{"compound": "trigonal HfBe2C2", "space_group": "P-3m1, No. 164", "method": "DFT (r2SCAN)", "cell volume (5 atoms) [Å³]": 45.90, "volume per atom [Å³]": 9.180}
{"compound": "orthorhombic WPt", "space_group": "Pmma, No. 51", "method": "DFT (r2SCAN)", "volume of the unit cell [Å³]": 61.00, "number of formula units Z": 2}
{"compound": "monoclinic Ag2BiNi2V2O8(AsO4)", "space_group": "Cc, No. 9", "method": "r²SCAN+U", "unit cell volume (Z = 4) [Å³]": 1016, "volume per atom [Å³]": 12.70}
{"compound": "orthorhombic ordered Sn0.75Si0.25O2", "space_group": "C222, No. 21", "method": "DFT-PBEsol", "cell volume [Å³]": 296.3, "number of atoms in the cell": 24}
{"compound": "tetragonal Ca5Pd4Ag", "space_group": "P4/mmm, No. 123", "method": "DFT (r2SCAN)", "unit cell volume (Z = 1) [Å³]": 222.1}
{"compound": "Ta3Mo", "space_group": "C2/m", "method": "EAM (force field)", "conventional cell volume [Å³]": 277.4, "number of atoms in the cell": 16}
{"compound": "monoclinic GdGaAl2O6", "space_group": "Cm, No. 8", "method": "PET-OMat-S (machine-learned potential)", "unit cell volume [Å³]": 239.6, "number of formula units Z": 2}
{"compound": "tetragonal Al2BiSb", "space_group": "I-42d, No. 122", "method": "r²SCAN+rVV10", "volume of the conventional unit cell (16 atoms) [Å³]": 487.4, "volume per atom [Å³]": 30.46}